Calculated properties

TiNbGe2 [Cmmm, #65] by PBEsol -> cell volume V (8 atoms) 128.3 Å³
Sr4SbPBr2 [I-4m2, #119] by MACE-MPA-0 (machine-learned potential) -> volume of the unit cell (Z = 2) 564.0 Å³
InAl3As2Sb2 [Pmm2, #25] by PBE -> unit-cell volume 225.3 Å³, number of formula units Z 1
HfSiAs [P4/nmm, #129] by r2SCAN -> unit-cell volume 106.0 Å³, number of atoms in the cell 6, volume per atom 17.67 Å³
Sc4PtAg3 [P4/mmm] by LDA -> unit-cell volume 143.8 Å³, number of formula units Z 1, volume per atom 17.98 Å³
La5Cu3GaSi4BrF [R3m] by r²SCAN+rVV10 -> cell volume V (hexagonal axes) 1002 Å³, number of formula units Z 3
La3CO2I3 [P-1] by r²SCAN+rVV10 -> cell volume V 495.4 Å³, number of atoms in the cell 18
Zr3Ti3Sn2Pb [P-62m, #189] by r²SCAN+SOC -> cell volume V (9 atoms) 189.5 Å³